Computed values

Within r2SCAN+U, Pb5Ti5O14 [P1] is found to have a polar well depth ΔE per atom (upper bound) of 19.3 meV atom⁻¹ and an E_nonpolar − E_polar of 19.3 meV atom⁻¹.